Calculated properties

Calculations on HgSnBi2 in P4/mmm with PET-OMat-S (machine-learned potential) yield a unit cell volume (Z = 1) of 121.5 Å³.

Calculations on fcc vanadium dihydride with DFT (LDA) yield a unit cell volume of 70.78 Å³, a number of atoms in the cell of 12 and a volume per atom of 5.898 Å³.

Calculations on tantalum monoarsenide in I41md with optB88-vdW yield a unit cell volume (8 atoms) of 142.0 Å³.

With DFT-PBEsol, we obtain for CrCo2PdN in P4/mmm a unit cell volume of 53.35 Å³, a number of formula units Z of 1 and a volume per atom of 10.67 Å³.

With DFT (r2SCAN), we obtain for Cs2PdClF5 in I4mm a unit cell volume (18 atoms) of 392.9 Å³.

With DFT-PBEsol, we obtain for eta-AuSn4 in Ccce a unit cell volume of 498.0 Å³ and a number of atoms in the cell of 20.

With r2SCAN+U+rVV10, we obtain for TlMnO(OH)3 in P-1 a unit cell volume (Z = 2) of 180.5 Å³.

With MS-B86bl, we obtain for Y4SbS3 in Cmmm a unit cell volume (16 atoms) of 374.7 Å³.

Calculations on NaCa2PO in P4/mmm with mBEEF yield a unit cell volume of 95.51 Å³ and a number of formula units Z of 1.

With DFT (r2SCAN), we obtain for TiPdAl in P63/mmc a unit cell volume of 91.26 Å³ and a number of formula units Z of 2.

With MACE-MPA-0 (machine-learned potential), we obtain for Nb2MnB2 in P4/mbm a unit cell volume of 113.6 Å³ and a number of atoms in the cell of 10.

With DFT (r2SCAN), we obtain for Na4CdOF4 in P4/mmm a unit cell volume (Z = 2) of 246.8 Å³.

With DFT-PBEsol, we obtain for ScTaRuFe in F-43m a unit cell volume of 237.2 Å³, a number of atoms in the cell of 16 and a volume per atom of 14.82 Å³.

With DFT (r2SCAN), we obtain for Ba3Y2Zr2Si16N28 in Cmm2 a unit cell volume of 1212 Å³, a number of formula units Z of 2 and a volume per atom of 11.88 Å³.

With DFT-PBE, we obtain for NaAu2 in Fd-3m a unit cell volume of 500.7 Å³ and a number of atoms in the cell of 24.

With rev-vdW-DF2, we obtain for SnB2O3F2 in P31m a unit cell volume (Z = 1) of 84.16 Å³.

With DFT-PBEsol, we obtain for Sn2PbSi in R3m a unit cell volume (hexagonal axes) of 387.5 Å³ and a number of formula units Z of 3.

With DFT (LDA), we obtain for KMgSb in P4/nmm a unit cell volume (6 atoms) of 179.5 Å³.

Calculations on CoMn in R-3m with MEAM (force field) yield a unit cell volume (hexagonal axes) of 69.07 Å³ and a number of atoms in the cell of 6.

With r2SCAN+rVV10, we obtain for calcium tetrafluoroborate in I4/m a unit cell volume of 303.4 Å³ and a number of atoms in the cell of 22.

Calculations on Ag2Al2Se2TeS in P1 with DFT-PBEsol yield a unit cell volume (8 atoms) of 194.9 Å³.

With r2SCAN+U, we obtain for Al2TiO4 in Fd-3m a unit cell volume of 569.0 Å³, a number of formula units Z of 8 and a volume per atom of 10.16 Å³.

With PBE+U, we obtain for LiCu3Cr2F12 in Cmmm a unit cell volume of 442.8 Å³, a number of atoms in the cell of 36 and a volume per atom of 12.30 Å³.

With DFT-PBE, we obtain for WPdSi in Pnma a unit cell volume of 177.1 Å³ and a number of atoms in the cell of 12.

Calculations on HfZrSi2O8 in Amm2 with MACE-MPA-0 (machine-learned potential) yield a unit cell volume of 284.9 Å³, a number of atoms in the cell of 24 and a volume per atom of 11.87 Å³.

Calculations on CsAgO in Cmcm with DFT-PBEsol yield a unit cell volume of 349.8 Å³, a number of formula units Z of 4 and a volume per atom of 29.15 Å³.

Calculations on La2NiCuSb4 in P-4m2 with revPBE yield a unit cell volume (8 atoms) of 205.8 Å³.

Calculations on CsCuBrCl2 in I4/mcm with r2SCAN+rVV10 yield a unit cell volume of 539.8 Å³ and a number of atoms in the cell of 20.

Calculations on Er5Ga3 in P63/mcm with r2SCAN+rVV10 yield a unit cell volume (16 atoms) of 396.8 Å³ and a volume per atom of 24.80 Å³.

Calculations on ScAlO3 in R-3c with DFT-PBE yield a unit cell volume (hexagonal axes) of 291.2 Å³ and a number of atoms in the cell of 30.

Calculations on Li2CdSiSe4 in I-42m with rSCAN yield a unit cell volume of 382.6 Å³ and a number of formula units Z of 2.

Calculations on CoNi5 in Cmmm with DFT (r2SCAN) yield a unit cell volume of 126.7 Å³ and a number of formula units Z of 2.